Calculated properties

| formula | symmetry | system | functional | remark | result | lab value |
|---|---|---|---|---|---|---|
| NaTlMg2F6 | P4/mmm, tetragonal | - | HSE06 hybrid DFT | - | calculated band gap 5.65 eV | - |
| Y5Si3 (10-11) | P6_3/mcm, hexagonal | terminated by 2 Y, with Si beneath and, on the other side, Si-terminated, with Y beneath | r2SCAN meta-GGA | - | mean specific surface energy 1.38 J/m^2; average of the principal surface stresses (mean of both faces, tension positive) 0.8 N/m | - |
| CaIn2SnTe4 | P2/m, monoclinic | - | r2SCAN+rVV10 | - | elastic stiffness constant C11 63.6 GPa; elastic stiffness constant C12 33.6 GPa; elastic stiffness constant C13 37.0 GPa; elastic stiffness constant C22 64.0 GPa; elastic stiffness constant C23 34.8 GPa; elastic stiffness constant C33 65.6 GPa | - |
| R-Nb2O5 | - | -1% uniaxial strain along [001] | r2SCAN meta-GGA | - | lowest q = 0 optical phonon frequency ν_opt (minus sign if imaginary) 121.6 cm^-1; ⟨ε_∞⟩ 4.827; n_∞ (orientational average) 2.197 | unstrained Nb2O5 (B, C2/c): refractive index 2.64 (at 632.8 nm) |
| ordered Ge0.25Si0.75O2 | P3_221, trigonal | holes | HSE06+SOC | The holes are so heavy that they may hop rather than move in bands, which the calculation assumes | maximum PF/τ at 600 K 12 ×10¹⁰ W/(m K² s); maximum PF/τ at 900 K 12 ×10¹⁰ W/(m K² s) | - |
| C8H8Cl4N4Zn | Cmcm, orthorhombic | - | r2SCAN+rVV10 | - | hole effective mass along b 1.8 m0; a-axis hole mass m_h,a 2.3 m0; effective hole mass along the crystallographic c axis 8.3 m0 | - |
| L10 FePt | P4/mmm, tetragonal | at 12 GPa | r2SCAN meta-GGA | - | lowest q = 0 optical phonon frequency ν_opt (minus sign if imaginary) 181.6 cm^-1 | - |
| NdMg2SbO6 | R-3, rhombohedral | - | r2SCAN meta-GGA | - | density ρ 5.16 g/cm3; energy above the convex hull of competing phases 60 meV/atom | - |
| beta-MgMoO4 | C2/m | Nb on Mo's site, site 4i at 0.27 0 0.91 | r2SCAN with HSE06 band edges | - | (0/-1) defect level above the top of the valence band 2.02 eV; (0/-1) defect level below the bottom of the conduction band 3.17 eV | - |
| fcc Cu(110)/cubic Rb2TeCl6(110) | - | - | r2SCAN+rVV10 | this method failed a lab check: work of separation | interface separation energy 1.03 J/m^2 | - |
| BaPd2Sn2 | C2/m, monoclinic | - | r2SCAN meta-GGA | - | principal EFG component V_zz at the Ba site -8.19 ×10²¹ V/m²; EFG asymmetry (Ba) 0.39; magnitude of the Ba quadrupole coupling constant 46.7 MHz; highest Ba NQR frequency 23.9 MHz; principal EFG component V_zz at the Pd site 6.04 ×10²¹ V/m²; EFG asymmetry (Pd) 0.55 | - |
| Pm-3m Cu3Au(110) on I41/amd ScVO4(101) | - | - | r2SCAN+rVV10 | this method failed a lab check: work of separation | interface separation energy 1.17 J/m^2 | - |
| K0.5Ag0.5TaO3/K0.5Na0.5NbO3 on SrTiO3(001) | - | - | a dielectric-dependent hybrid+SOC | - | valence-band offset (K0.5Ag0.5TaO3 minus K0.5Na0.5NbO3) 0.271 eV; calculated E_g(K0.5Ag0.5TaO3) 3.496 eV; calculated E_g(K0.5Na0.5NbO3) 3.110 eV | - |
| ZrIr3Al2 | P4/mmm | 193Ir Mössbauer spectrum | r2SCAN meta-GGA | - | average isomer shift relative to Ir metal 0.16 mm/s | - |
| CuGa2AsS2 | I-4m2, tetragonal | Mg(Ga) center, in the growth that favours it most | r2SCAN with HSE06 band edges | - | defect formation energy at the valence band maximum (q = 0) 1.30 eV; defect formation energy at the valence band maximum (q = -1) 1.38 eV | - |
| AuBi2Te | R-3m, rhombohedral | - | r2SCAN+rVV10 | - | R at λ = 450 nm 80 %; R at λ = 550 nm 81 %; R at λ = 633 nm 84 %; R at λ = 650 nm 85 % | - |